First-principles data

Formula; Symmetry; Method; Electron density of states mass [m_e]; Effective density of conduction states at 300 K [per cm³]; Distance to the next conduction band [eV]; Hole mass [m_e]; Hole density of states mass [m_e]; Effective density of valence states at 300 K [per cm³]
C₁₆H₁₅N₃O₄; P1̄, No. 2; r²SCAN+rVV10; 6.8; 4.5e+20; 0.02; 16; 11; 9.6e+20
Al1 F8 Hg2 Na1; C2/m, No. 12; DFT-r2SCAN; 0.59; 1.1e+19; 2.41; 4.4; 9.2; 7e+20